DFT results

Formula; Space group; Functional; Result
Sn3TeSe3; P21/m, No. 11; r2SCAN+rVV10; "barycentre of the filled part of the Te 5p band referenced to the Fermi energy -3.01 eV; Se 4p orbital occupancy per atom 4.5; barycentre of the filled part of the Se 4p band referenced to the Fermi energy -2.92 eV"
La6AsP2Te3; C2/m, No. 12; r2SCAN+rVV10; barycentre of the filled part of the Te 5p band referenced to the Fermi energy -3.52 eV
HfTiCSe; P-3m1; r²SCAN; barycentre of the filled part of the Se 4p band referenced to the Fermi energy -4.79 eV
LaSeS; P4/nmm, No. 129; r²SCAN; barycentre of the filled part of the S 3p band referenced to the Fermi energy -3.20 eV
CaIn5Bi2; Pbam, No. 55; r2SCAN+rVV10; barycentre of the filled part of the Bi 6p band referenced to the Fermi energy -2.76 eV